At the PET-OMat-S (machine-learned potential) level, the manganese rhenium sulfide MnReS4 (P2/m, No. 10) shows a unit cell volume of 91.12 Å³ and a number of formula units Z of 1. At the GGA-PBEsol level, the nickel copper germanide NiCuGe2 (Pnnm, No. 58) shows a unit cell volume (8 atoms) of 114.0 Å³ and a volume per atom of 14.25 Å³. At the r²SCAN level, Ca(PF6)F (P-1, No. 2) shows a unit cell volume of 212.2 Å³ and a number of formula units Z of 2. According to r²SCAN, the calcium ruthenium indium phosphide Ca3RuInP4 (P2/m, No. 10) has a unit cell volume (Z = 2) of 409.3 Å³. According to PET-OMAD-S (machine-learned potential), intermetallic MgZnGa (F-43m, No. 216) has a unit cell volume of 224.6 Å³, a number of atoms in the cell of 12 and a volume per atom of 18.72 Å³. According to SevenNet-0 (machine-learned potential), the titanium iron cobalt silicide TiFeCoSi (F-43m, No. 216) has a unit cell volume of 187.7 Å³ and a number of atoms in the cell of 16. At the PET-OMAD-S+D3(BJ) (machine-learned potential) level, the strontium telluride SrTe (P63/mmc, No. 194) shows a unit cell volume of 139.4 Å³ and a number of formula units Z of 2. According to r²SCAN+D4, monoclinic Ga2Se3 has a unit cell volume (Z = 4) of 494.0 Å³ and a volume per atom of 24.70 Å³. At the GGA-PBEsol level, In7PAs6 (R3m, No. 160) shows a unit cell volume (hexagonal axes, 42 atoms) of 1167 Å³. At the PBE+D3(BJ) level, MoSSe (P63mc, No. 186) shows a unit cell volume (Z = 2) of 110.3 Å³. According to r²SCAN+rVV10, RbTlLaYSe4 (P2/m, No. 10) has a unit cell volume (Z = 1) of 247.3 Å³ and a volume per atom of 30.91 Å³. According to r²SCAN, intermetallic V6NiPt3 (Amm2, No. 38) has a unit cell volume (Z = 2) of 271.0 Å³ and a volume per atom of 13.55 Å³. According to HSE, Cs4Ge4O6SeS3 (R3m) has a unit cell volume (hexagonal axes) of 1694 Å³, a number of atoms in the cell of 54 and a volume per atom of 31.37 Å³. At the r²SCAN+U level, the strontium magnesium vanadium fluoride SrMgVF6 (Cccm, No. 66) shows a unit cell volume (36 atoms) of 488.9 Å³ and a volume per atom of 13.58 Å³. According to GGA-PBEsol, the yttrium iron chromium silicide YFeCrSi2 (I-4m2, No. 119) has a unit cell volume of 151.9 Å³ and a number of formula units Z of 2. At the PET-MAD-S 1.6 (machine-learned potential) level, Hg5Se2Te3 (R3m, No. 160) shows a unit cell volume (hexagonal axes) of 996.0 Å³, a number of formula units Z of 3 and a volume per atom of 33.20 Å³.